Calculated properties

crystal & symmetry & theory & result \\
\hline
Nb3Ru2Mo2 & #166 & r²SCAN+SOC & conventional cell volume (hexagonal axes, 21 atoms) 334.3 Å³ \\
LaMn12B6 & #12 & r²SCAN & volume of the unit cell (38 atoms) 436.6 Å³; volume per atom 11.49 Å³ \\
BaGa2MoS6 & #4 & r²SCAN & cell volume V 2014 Å³; number of atoms in the cell 80 \\
Mo3Se2S4 & P1 & SevenNet-l3i5+D3(BJ) (machine-learned potential) & conventional cell volume 163.4 Å³; number of formula units Z 1; volume per atom 18.16 Å³ \\
Lu2Ni4InSi3 & #115 & r²SCAN & cell volume V (Z = 1) 152.8 Å³; volume per atom 15.28 Å³ \\
YPt2Al & #62 & r²SCAN & unit-cell volume 290.9 Å³; number of formula units Z 4 \\
TiTaGe2Si2 & #22 & MACE-MPA-0 (machine-learned potential) & cell volume V 365.7 Å³; number of formula units Z 4 \\
LaYIO6Cl & P2/c & r²SCAN & unit cell volume 308.4 Å³; number of formula units Z 2; volume per atom 15.42 Å³ \\